First-principles data

Mg₂TaPd₉ [No. 123] / r²SCAN / absorption of a small sphere in water (400 to 700 nm): 13 μm²/μm³ / absorption of a small sphere in water (700 to 1350 nm): 4.1 μm²/μm³
FeAl [P4/mmm] / r²SCAN / absorption of a small sphere in water (400 to 700 nm): 17 μm²/μm³ / absorption of a small sphere in water (700 to 1350 nm): 6.8 μm²/μm³
WRuIr2 [Ama2] / r²SCAN / absorption of a small sphere in water (400 to 700 nm): 5.7 μm²/μm³ / absorption of a small sphere in water (700 to 1350 nm): 2.9 μm²/μm³
Au₈GaAl₂ [No. 12] / r²SCAN / absorption of a small sphere in water (400 to 700 nm): 14 μm²/μm³ / absorption of a small sphere in water (700 to 1350 nm): 3.5 μm²/μm³
GaAlSn [No. 11] / r²SCAN / absorption of a small sphere in water (400 to 700 nm): 4.2 μm²/μm³ / absorption of a small sphere in water (700 to 1350 nm): 1.1 μm²/μm³
Sr₂Cu₅Al₅ [No. 38] / r²SCAN / absorption of a small sphere in water (400 to 700 nm): 15 μm²/μm³ / absorption of a small sphere in water (700 to 1350 nm): 5.4 μm²/μm³
V₂WRu₉ [No. 160] / r²SCAN / absorption of a small sphere in water (400 to 700 nm): 6.4 μm²/μm³ / absorption of a small sphere in water (700 to 1350 nm): 2.5 μm²/μm³
MgZrZn₂ [No. 123] / r²SCAN / absorption of a small sphere in water (400 to 700 nm): 12 μm²/μm³ / absorption of a small sphere in water (700 to 1350 nm): 7.0 μm²/μm³
Cu₈Sn [No. 139] / r²SCAN / absorption of a small sphere in water (400 to 700 nm): 26 μm²/μm³ / absorption of a small sphere in water (700 to 1350 nm): 1.1 μm²/μm³
BaMg2In4Al [R-3m] / r²SCAN / absorption of a small sphere in water (400 to 700 nm): 9.8 μm²/μm³ / absorption of a small sphere in water (700 to 1350 nm): 2.3 μm²/μm³
LaY₂Mg₆ [No. 191] / r²SCAN / absorption of a small sphere in water (400 to 700 nm): 20 μm²/μm³ / absorption of a small sphere in water (700 to 1350 nm): 5.4 μm²/μm³
Ca₂Pd₃P₄ [No. 139] / r²SCAN / absorption of a small sphere in water (400 to 700 nm): 30 μm²/μm³ / absorption of a small sphere in water (700 to 1350 nm): 5.8 μm²/μm³